Calculated properties

## double perovskite cesium sodium bismuth chloride
DFT (PBE) results
density: 3.49 g/cm³
energy above competing phases: -4 meV/atom
cohesive energy: 3.02 eV/atom

## Y3Os8B6 (Fmmm)
r2SCAN+rVV10, from the optical spectrum results
plasma energy of the free electrons: 3.05 eV

## Eu2 Rh1 Si1 (Amm2)
DFT (PBE) results
density: 7.28 g/cm³
energy above competing phases: 34 meV/atom
cohesive energy: 4.17 eV/atom
states at Fermi level: 1.10 per eV per atom

## Li1 Sm1 Sn2 (Cmcm)
DFT (r2SCAN) results
density: 6.86 g/cm³
energy above competing phases: 52 meV/atom
states at Fermi level: 0.29 per eV per atom

## Bi1 Br1 Cd1 O2 (I4mm)
r2SCAN+D3 results
volume: 18.8 Å³ per atom

## cubic potassium hexabromorhenate, transition: Néel
r2SCAN+rVV10 fit to orders results
Curie-Weiss temperature by the fit to orders: -125 K
magnon bandwidth by the fit to orders: 14 meV
magnon speed by the fit to orders: 11.2 km/s
experiment: Curie-Weiss temperature -80 K

## As2 Ba1 Ce1 (P6_3/mmc)
r2SCAN+rVV10 results
density: 5.82 g/cm³
energy above competing phases: 26 meV/atom
cohesive energy: 4.66 eV/atom

## Cr1 K1 Te2 (R-3m)
DFT (r2SCAN) results
calculated least direct gap: 1.11 eV